{"formula": "K2ThS3", "sg": "C2/m", "xc": "r²SCAN+rVV10", "volume of the unit cell [Å³]": 686.2, "number of formula units Z": 4, "volume per atom [Å³]": 28.59}
{"formula": "Ga2Sc4YSrSi2S2", "sg": "Pmmn", "xc": "GGA-PBEsol", "cell volume [Å³]": 480.7, "number of atoms in the cell": 24, "volume per atom [Å³]": 20.03}
{"formula": "Zn3CdO4", "sg": "P3m1", "xc": "PET-OMAD-S (machine-learned potential)", "cell volume (8 atoms) [Å³]": 102.2}
{"formula": "Bi4Pd4TeSe3", "sg": "R3", "xc": "optB88-vdW", "conventional cell volume (hexagonal axes) [Å³]": 889.1, "number of formula units Z": 3, "volume per atom [Å³]": 24.70}
{"formula": "SrRb2B3CN2", "sg": "C2", "xc": "r²SCAN+rVV10", "cell volume [Å³]": 469.3, "number of formula units Z": 2}
{"formula": "InBSb2", "sg": "R3m", "xc": "GGA-PBE", "unit cell volume (hexagonal axes) [Å³]": 321.5, "number of atoms in the cell": 12}
{"formula": "InNbO4", "sg": "C2/c", "xc": "HSE06 hybrid DFT", "volume of the unit cell [Å³]": 279.9, "number of atoms in the cell": 24}
{"formula": "Pt2MoCrTi4", "sg": "P4/mmm", "xc": "HSE06 hybrid DFT", "volume of the unit cell (Z = 1) [Å³]": 119.9}